formula & symmetry & method & remark & result \\
\hline
Co$_{6}$Ge$_{2}$Si & P-62m, no. 189 & HSE & doubtful & volume of the conventional unit cell (9 atoms) 113.9 Å³; volume per atom 12.66 Å³ \\
ordered GaTe$_{0.5}$Se$_{0.5}$ & R-3m, no. 166 & GGA-PBEsol & - & volume of the conventional unit cell (hexagonal axes, 12 atoms) 265.6 Å³ \\
ReSSe$_{3}$Sn & Pm, no. 6 & rVV10 & - & volume of the conventional unit cell (Z = 1) 143.2 Å³ \\
Cu & - & r²SCAN & - & cell volume V 45.90 Å³; number of atoms in the cell 4; volume per atom 11.48 Å³ \\
CoFe & R-3m, no. 166 & EAM (force field) & - & unit-cell volume (hexagonal axes) 67.74 Å³; number of formula units Z 3; volume per atom 11.29 Å³ \\
Cu$_{2}$SSe$_{3}$Zn$_{2}$ & Cmmm, no. 65 & GGA-PBEsol & - & volume of the conventional unit cell 266.1 Å³; number of formula units Z 2 \\
C$_{2}$TiW & R-3m, no. 166 & GGA-PBEsol & - & unit cell volume (hexagonal axes) 120.1 Å³; number of formula units Z 3 \\
Fe4ZnGa3Al4 & Imm2 & GGA-PBEsol & - & unit-cell volume (24 atoms) 299.4 Å³ \\
ordered In$_{0.5}$Ga$_{1.5}$O$_{3}$ & R32, no. 155 & SevenNet-l3i5 (machine-learned potential) & - & volume of the unit cell (hexagonal axes) 650.3 Å³; number of atoms in the cell 60 \\
C6H10N4O & P-1 & PET-OMAD-S+D3(BJ) (machine-learned potential) & - & unit cell volume (42 atoms) 400.9 Å³; volume per atom 9.545 Å³ \\
Na2YbP2O7 & P-1 & r²SCAN & - & unit cell volume 319.2 Å³; number of atoms in the cell 24 \\
Zr12In2SnBi & Fm-3 & r²SCAN & - & unit cell volume 1450 Å³; number of atoms in the cell 64 \\
antifluorite Na$_{2}$Se & - & LDA & - & unit cell volume (Z = 4) 293.6 Å³ \\
CdMgS$_{2}$ & P3m1, no. 156 & GGA-PBEsol & - & unit cell volume 94.69 Å³; number of formula units Z 1 \\
CoTaTi & Ima2, no. 46 & PET-OMAD-S (machine-learned potential) & - & cell volume (12 atoms) 174.9 Å³ \\
AlCu & P3m1, no. 156 & MACE-MPA-0 (machine-learned potential) & - & volume of the conventional unit cell (Z = 2) 55.27 Å³; volume per atom 13.82 Å³ \\
Hf$_{2}$SSe$_{5}$Zr & P3m1, no. 156 & r²SCAN+rVV10 & - & unit-cell volume (9 atoms) 223.8 Å³ \\
FMgPSr & P4/nmm, no. 129 & r²SCAN+rVV10 & - & unit-cell volume (Z = 2) 156.5 Å³ \\
PtY & Pm-3m, no. 221 & r²SCAN & - & volume of the conventional unit cell 42.22 Å³; number of formula units Z 1 \\
InRh$_{2}$Zr$_{2}$ & P4/mbm, no. 127 & r²SCAN & - & cell volume 186.8 Å³; number of atoms in the cell 10; volume per atom 18.68 Å³ \\
LuCo4B4 & P42/nmc & r²SCAN & - & cell volume 169.0 Å³; number of formula units Z 2; volume per atom 9.390 Å³ \\
Al$_{5}$Ir$_{4}$Ti & P4/mmm, no. 123 & r²SCAN & - & cell volume 139.8 Å³; number of atoms in the cell 10; volume per atom 13.98 Å³ \\
LaO$_{3}$Sc & P3m1, no. 156 & WC & - & volume of the unit cell 67.76 Å³; number of atoms in the cell 5 \\
Al$_{3}$Ti & P6$_{3}$/mmc, no. 194 & GGA-PBEsol & - & conventional cell volume 124.1 Å³; number of formula units Z 2; volume per atom 15.51 Å³ \\